Q: What does r2SCAN give for triclinic Ag2AlAsS4 (P1)?
A: The static permittivity is 11.

Task: estimate the r2SCAN result for orthorhombic VCoB (Pmma).
Answer: nearest neighbours (B–B) 1.81 Å, nearest neighbours (Co–B) 2.07 Å and nearest neighbours (V–B) 2.22 Å

Task: estimate the r2SCAN result for tetragonal PdPt2Zn3 (P4/mmm).
Answer: reflectance (450 nm) 51 %, reflectance (550 nm) 57 %, reflectance (633 nm) 60 % and reflectance (650 nm) 60 %

Q: What does r²SCAN+rVV10 give for rhombohedral Tl2SrO2 (R-3m)?
A: The electron density of states mass is 0.28 m_e, the effective density of conduction states at 300 K is 3.7e+18 per cm³, the distance to the next conduction band is 3.62 eV, the hole mass is 0.86 m_e, the hole density of states mass is 4.8 m_e and the effective density of valence states at 300 K is 2.6e+20 per cm³.